Formula & Symmetry & Case & Method & Remark & Result \\
\hline
BaAuNiGa & R3m & - & MACE-MPA-0 (machine-learned potential) & - & Voigt–Reuss–Hill shear modulus 10.06 GPa; Hill Young's modulus E$_{H}$ 28.32 GPa; c$_{11}$ 87.90 GPa; c$_{12}$ 74.95 GPa; c$_{13}$ 23.42 GPa; c$_{33}$ 68.17 GPa \\
Sc$_{3}$ZnO & P6$_{3}$/m & - & r2SCAN meta-GGA & - & interband ε$_{2}$ at 0.5 eV 47; interband ε$_{2}$ at 0.75 eV 32; interband ε$_{2}$ at 1 eV 34; interband ε$_{2}$ at 1.25 eV 23; interband ε$_{2}$ at 1.5 eV 17; interband ε$_{2}$ at 2 eV 14 \\
C3Te2 & Cmce & at 2 GPa & r²SCAN+D3(BJ) & doubtful & length of lattice vector a 6.031 Å; b-axis length 5.754 Å; lattice parameter c 12.39 Å \\
Cs$_{2}$RbInP$_{2}$ & Ibam & C on the P site & DD-RSH-CAM & - & (2+/3+) CTL above the VBM 0.01 eV; (2+/3+) CTL below the CBM 1.90 eV; (+/2+) CTL above the VBM 0.63 eV; (+/2+) CTL below the CBM 1.29 eV; (0/+) CTL above the VBM 1.04 eV; (0/+) CTL below the CBM 0.88 eV \\